DFT results

With DFT (r2SCAN), we obtain for Sc5Ge2Bi2 (#64) a stiffness coefficient c11 of 149 GPa, a stiffness coefficient c12 of 42.7 GPa, a stiffness coefficient c13 of 41.9 GPa, a stiffness coefficient c22 of 144 GPa, a stiffness coefficient c23 of 26.9 GPa and a stiffness coefficient c33 of 139 GPa. Calculations on Pt2PdGe (C2/m) with hybrid DFT (HSE06) yield an average volume per atom of 15.1 Å³/atom. Calculations on La2Co2Ge2N (C2/m) with DFT (r2SCAN) yield a principal EFG component Vzz at the N site of -0.58 ×10²¹ V/m², an EFG asymmetry parameter η at the N site of 0.77, a magnitude of CQ(N) of 0.287 MHz and a highest pure quadrupole resonance frequency of nitrogen of 0.271 MHz. Calculations on Ca3SSe2 (P-3m1) (at 2 GPa) with DFT (r2SCAN) yield an a of 4.098 angstrom, a length of lattice vector c of 10.05 angstrom, a density ρ of 3.525 g/cm^3, an average nearest-neighbor distance of 2.888 angstrom, a smallest first-neighbour distance of selenium of 2.921 angstrom and a longest Se–neighbour distance in the first coordination sphere of 2.922 angstrom. Calculations on ordered GaAlSb1.5P3.5 (#44) with DFT (PBEsol) yield a calculated bandgap energy of 0.00 eV. With DFT (r2SCAN), we obtain for VFeRuSi (#216) a bulk modulus B of 226 GPa. Calculations on Y2PtN2 (#139) with OFR2 (remark: doubtful: it includes the strain energy of another functional's geometry) yield an E_form of -1.64 eV atom⁻¹. Calculations on BaNpSe3 (#62) with r2SCAN+rVV10 yield a calculated bandgap energy of 1.02 eV. Calculations on CeZnGeO (#129) with DFT (r2SCAN) yield an orbital-resolved DOS at EF for Ce 5d (eV⁻¹ per Ce atom) of 0.027, an orbital-resolved DOS at EF for Ce 4f (eV⁻¹ per Ce atom) of 1.08, an orbital-resolved DOS at EF for Zn 3d (eV⁻¹ per Zn atom) of 0.003, an orbital-resolved DOS at EF for Ge 4s (eV⁻¹ per Ge atom) of 0.015, an orbital-resolved DOS at EF for Ge 4p (eV⁻¹ per Ge atom) of 0.089 and an orbital-resolved DOS at EF for O 2p (eV⁻¹ per O atom) of 0.023. With DFT (r2SCAN), we obtain for Mg5Pt4Ag (#123) an average QTAIM charge of Mg of 1.61 e, an average QTAIM charge of Pt of -1.73 e and an average QTAIM charge of Ag of -1.15 e. Calculations on K3Tl3CaBr8 (#166) with hybrid DFT (HSE06) yield a calculated bandgap energy of 4.36 eV. With DFT (r2SCAN), we obtain for ordered Mg0.5Zn0.5S (#26) an electron–LO-phonon coupling constant αe of 0.739, a stabilisation energy of the electron polaron of 35 meV, an electron effective mass including polaronic renormalisation of 0.28 mₑ, a Fröhlich coupling constant α for holes of 1.70, a hole polaron stabilization energy of 81 meV and a h⁺ polaron eff. mass of 2.3 mₑ. With r2SCAN + SOC, we obtain for holes in the valence band of Sb2Se3 (#167) (remark: The undoped crystal's own electrons and holes change the coefficient by 10 μV/K or more up to 10¹⁸ per cm³ at 300 K, up to 10¹⁹ at 600 K and up to 10²⁰ at 900 K, and the second set's often at heavier doping and lower temperature too. Those values, of which some even have their sign reversed, hang on the gap, and on giving electrons and holes the same relaxation time. r2SCAN usually makes a gap too narrow. HSE06 gives these bands a gap of 0.30 eV) a (S²σ/τ)_max at T = 300 K of 3.9 ×10¹⁰ W/(m K² s), a (S²σ/τ)_max at T = 600 K of 7.5 ×10¹⁰ W/(m K² s) and a (S²σ/τ)_max at T = 900 K of 9.7 ×10¹⁰ W/(m K² s). Calculations on Nd2Co(SO4)2(TeO3)2 (#2) with r2SCAN+U yield a conduction-band effective mass at 3° from the a axis of 6.5 mₑ. Calculations on PtHfO4 (#62) with hybrid DFT (HSE06) yield a calculated bandgap energy of 3.36 eV. Calculations on CdScAlSe3Te (#1) with MACE-MPA-0 (machine-learned potential) (remark: without LO-TO splitting) yield a maximum zone-center phonon frequency (no LO-TO splitting) of 306 cm^-1. With r2SCAN+rVV10 with HSE06 band edges, we obtain for F-43m ZnTe(100) on I4/mmm BaO2(001) a ΔEv (ZnTe relative to BaO2) of 1.95 eV and a ΔEc (ZnTe relative to BaO2) of 0.123 eV. Calculations on TaNb2Ni2Al7 (Cm) (at 4 GPa) with DFT (PBEsol) yield an average volume per atom of 14.5 Å³/atom. With r2SCAN+rVV10 with HSE06 band edges, we obtain for a fluorine-for-selenium substitution in BaLaAgSe2S (#63) (growth conditions giving the lowest defect formation energy) (remark: further charges may be stable) an E_form (EF at midgap) of 1.66 eV. With HSE12, we obtain for As2SO2 (#5) (+4.5% equibiaxial strain in (001)) a calculated bandgap energy of 3.89 eV. With DFT (r2SCAN), we obtain for CaRu2O5 (C2/c) a maximum local magnetic moment of 0.53 μ_B, a μ0M of 0.00 T and an energy advantage of parallel spin alignment over the best alternative arrangement of -10 meV per magnetic atom. With DFT (r2SCAN), we obtain for Na2Pd(NO2)4 (#33) a r²SCAN bandgap excluding SOC of 2.25 eV. Calculations on NdNiB5O10 (#14) with r2SCAN+U (remark: 4f levels left out; 4f moments left out) yield a band gap pressure coefficient of 14.4 meV/GPa, a calculated volume deformation potential of the band gap aV of -2.36 eV, a calculated volume deformation potential of the minimum direct band gap of -3.52 eV, a logarithmic derivative of the magnetic moment with respect to volume of -0.02 and a B of 163 GPa. Calculations on LiMnIn4S8 (#8) with DFT (r2SCAN) yield an occupied S 3p band center relative to the Fermi level of -2.81 eV. Calculations on Mn2Al5Ge5 (Cmcm) with DFT (r2SCAN) yield an Al–Ge nearest-neighbor distance of 2.57 angstrom and a Mn–Ge nearest-neighbor distance of 2.59 angstrom. Calculations on the Pb(100)/NaMgF3(101) interface with r2SCAN+rVV10 with HSE06 band edges (remark: this method failed a lab check: a barrier's change between two metals on one substrate) yield an n-SBH of 3.33 eV and a p-SBH of 6.28 eV. With DFT (r2SCAN), we obtain for SrAgPdF6 (#163) (remark: has imaginary modes; may be too low, without LO-TO splitting) a maximum phonon frequency of 448 cm^-1. With r2SCAN+rVV10, we obtain for K2HfS3 (#63) an average volume per atom of 28.0 Å³/atom. With r2SCAN+rVV10 with HSE06 band edges, we obtain for Fm-3m Ag(100) on Ima2 Ba2In2O5(100) (remark: this method failed a lab check: a barrier's change between two metals on one substrate) an n-SBH of 1.18 eV and a p-SBH of 1.00 eV. With r2SCAN+U, we obtain for Sr2CaWO6 (P21/c) a density ρ of 5.93 g/cm^3 and a signed distance to the hull of all other phases (positive above) of -40 meV/atom. Calculations on Sc12Ni6In (#204) with DFT (r2SCAN) yield a principal EFG component Vzz at the Sc site of -1.42 ×10²¹ V/m², an EFG asymmetry parameter η at the Sc site of 0.84, a magnitude of CQ(Sc) of 7.56 MHz, a highest pure quadrupole resonance frequency of scandium of 1.50 MHz, a principal EFG component Vzz at the Ni site of -7.06 ×10²¹ V/m² and an EFG asymmetry parameter η at the Ni site of 0.75. Calculations on Ag2CdSnBr6 (#146) (keeping the Na2CdSnBr6 lattice) with hybrid DFT (HSE06) yield a calculated Eg (direct) of 3.290 eV.